First-principles data

Calculations on Bi2 Ca1 Te4 in R-3m, No. 166 with r2SCAN+rVV10 yield a unit cell volume (hexagonal axes, Z = 3) of 725.5 Å³.
Calculations on Ru2CoNiAl4 in P4/mmm with MACE-MPA-0 (machine-learned potential) yield a unit cell volume (8 atoms) of 102.5 Å³.
Calculations on Br1 Cl3 Na4 in Pmmm, No. 47 with LDA yield a unit cell volume of 162.4 Å³ and a number of atoms in the cell of 8.
With PET-OMat-S (machine-learned potential), we obtain for Co3 Ga1 Ru2 in Cmmm, No. 65 a unit cell volume of 146.9 Å³ and a number of atoms in the cell of 12.
With PET-MAD-S 1.6 (machine-learned potential), we obtain for F3 K1 Pt1 in Pm-3m, No. 221 a unit cell volume of 80.50 Å³ and a number of atoms in the cell of 5.
Calculations on Al2 Co2 W1 in I4/mmm, No. 139 with r2SCAN (remark: doubtful) yield a unit cell volume (Z = 2) of 137.2 Å³.
Calculations on Al1 Sc2 in P63/mmc, No. 194 with vdW-DF-cx yield a unit cell volume (6 atoms) of 124.8 Å³.
Calculations on Mo6 Ta2 Ti1 in P-31m, No. 162 with HSE06 yield a unit cell volume (9 atoms) of 143.3 Å³.
Calculations on Pd2InHf in Cmmm with MS0 yield a unit cell volume of 141.9 Å³, a number of formula units Z of 2 and a volume per atom of 17.74 Å³.
With r2SCAN+rVV10, we obtain for CuPt-ordered InGaAs2 in R3m a unit cell volume (hexagonal axes) of 303.5 Å³ and a number of formula units Z of 3.
With PBEsol, we obtain for Ti4Ta2MoWAl16 in Pm (remark: doubtful: the cells may differ in a second way, such as a distortion that only some of them made, so their differences needn't come from the stated change) a unit cell volume of 371.2 Å³ and a number of formula units Z of 1.
Calculations on GeSi4C7 in P-6 with GFN1-xTB (tight binding) (remark: doubtful: it relaxed to a cell whose proportions differ from the given one's by over 8%) yield a unit cell volume (12 atoms) of 180.7 Å³.
With HSE06, we obtain for Ba2 La1 O6 Ta1 in P21/c, No. 14 a unit cell volume of 321.6 Å³ and a number of formula units Z of 2.
Calculations on ZnTa2N4 in P-3m1 with r2SCAN yield a unit cell volume (Z = 1) of 92.89 Å³.
With PBEsol, we obtain for simple cubic Bi a unit cell volume of 33.52 Å³, a number of atoms in the cell of 1 and a volume per atom of 33.52 Å³.
Calculations on Cu2 Hg1 Se4 Sn1 in I-4, No. 82 with r2SCAN+rVV10 yield a unit cell volume of 388.5 Å³ and a number of formula units Z of 2.